Simulation summary

At the HSE06+SOC level, electrons in the conduction band of Lu₃BC₃ (space group Cmcm) shows a peak τ-scaled power factor σS²/τ at 300 K of 2.0 ×10¹⁰ W/(m K² s), a peak τ-scaled power factor σS²/τ at 600 K of 3.8 ×10¹⁰ W/(m K² s) and a peak τ-scaled power factor σS²/τ at 900 K of 6.4 ×10¹⁰ W/(m K² s). At the r²SCAN+SOC level, p-type transport in Sn₂Ba₃O₇ (space group Cmmm) shows a peak τ-scaled power factor σS²/τ at 300 K of 12 ×10¹⁰ W/(m K² s), a peak τ-scaled power factor σS²/τ at 600 K of 26 ×10¹⁰ W/(m K² s) and a peak τ-scaled power factor σS²/τ at 900 K of 31 ×10¹⁰ W/(m K² s). At the r²SCAN+SOC level, holes in Ca2Sb2S5 (space group P21/c) shows a peak τ-scaled power factor σS²/τ at 300 K of 7.9 ×10¹⁰ W/(m K² s), a peak τ-scaled power factor σS²/τ at 600 K of 18 ×10¹⁰ W/(m K² s) and a peak τ-scaled power factor σS²/τ at 900 K of 26 ×10¹⁰ W/(m K² s). According to r²SCAN+SOC, p-type transport in SiPN₃ (space group P2₁) has a peak τ-scaled power factor σS²/τ at 300 K of 18 ×10¹⁰ W/(m K² s), a peak τ-scaled power factor σS²/τ at 600 K of 40 ×10¹⁰ W/(m K² s) and a peak τ-scaled power factor σS²/τ at 900 K of 54 ×10¹⁰ W/(m K² s).